First-principles data

With r2SCAN+U+rVV10, we obtain for CsLiFeCl4 in P-1 a ΔE_hull of 50 meV/atom and a mass density of 3.20 g/cm^3.
Calculations on CuK2Sb in #63 with r2SCAN+rVV10 yield a ΔE_hull of 30 meV/atom, a cohesive energy Ec of 2.58 eV per atom, a mass density of 3.46 g/cm^3 and a SOC-corrected formation energy of -0.390 eV per atom.
Calculations on TlKGeS3 in #12 with r2SCAN+rVV10 yield a ΔE_hull of 0.0 meV/atom, a cohesive energy Ec of 3.57 eV per atom, a mass density of 4.21 g/cm^3 and a SOC-corrected formation energy of -0.781 eV per atom.
Calculations on NpNa2O2Br4 in #12 with r2SCAN+rVV10 yield a ΔE_hull of 83 meV/atom, a cohesive energy Ec of 4.04 eV per atom, a mass density of 4.60 g/cm^3 and a SOC-corrected formation energy of -1.959 eV per atom.
Calculations on NpTlNaCl6 in #163 with r2SCAN+rVV10 yield a ΔE_hull of 19 meV/atom, a cohesive energy Ec of 3.79 eV per atom, a mass density of 4.01 g/cm^3 and a SOC-corrected formation energy of -1.959 eV per atom.
Calculations on C4H6FO6Tb in #12 with r2SCAN+rVV10 (remark: 4f levels left out) yield a ΔE_hull of 132 meV/atom and a mass density of 3.21 g/cm^3.
With r2SCAN+U, we obtain for Sr3ZnCoO6 in P-1 a ΔE_hull of 0.0 meV/atom and a mass density of 5.66 g/cm^3.
Calculations on InScTe3 in #36 with r2SCAN+rVV10 yield a ΔE_hull of 18 meV/atom, a cohesive energy Ec of 3.79 eV per atom, a mass density of 5.46 g/cm^3 and a SOC-corrected formation energy of -0.906 eV per atom.
Calculations on CuCs2BrCl3 in #107 with r2SCAN+U+rVV10 yield a ΔE_hull of 33 meV/atom and a mass density of 3.95 g/cm^3.
With r2SCAN+U, we obtain for Fe3O4 in #74 a ΔE_hull of 0.0 meV/atom and a mass density of 5.11 g/cm^3. When Fe3O4 (magnetite, Fd-3m) is measured, the density is 5.2 g/cm³ (synthetic).
With r2SCAN, we obtain for Mo4Nd2O15 in #2 (remark: 4f levels left out) a ΔE_hull of 0.0 meV/atom and a mass density of 4.55 g/cm^3.
With r2SCAN, we obtain for CuAuAl2Se4 in I-42m a ΔE_hull of 83 meV/atom, a cohesive energy Ec of 3.71 eV per atom, a mass density of 5.72 g/cm^3 and a SOC-corrected formation energy of -0.629 eV per atom.